Computed values

compound, symmetry, method, result
SrMg4Au5, No. 123, DFT-r2SCAN, 5d orbital population per Au atom (occupied states) 9.8; occupied Au 5d band centre relative to E_F -4.94 eV
YPt2Ge, No. 63, DFT-r2SCAN, 4d orbital population per Y atom (occupied states) 2.1; occupied Y 4d band centre relative to E_F -2.99 eV; 5d orbital population per Pt atom (occupied states) 9.0; occupied Pt 5d band centre relative to E_F -3.55 eV; 4s orbital population per Ge atom (occupied states) 1.4; occupied Ge 4s band centre relative to E_F -9.54 eV